First-principles data

V$_{2}$O$_{5}$ (vanadium(V) oxide) (space group P4$_{2}$/m) by r2SCAN+U, harmonic, at constant volume → harmonic heat capacity at 298 K by r2SCAN+U 124.6 J/(mol K) [measured: V2O5 (Pmmn): heat capacity 31 cal/(mol K) (298 K)]
2H-cuprous aluminate (CuAlO2) (space group P6$_{3}$/mmc) by r2SCAN+U, harmonic, at constant volume → harmonic heat capacity at 298 K by r2SCAN+U 70.0 J/(mol K)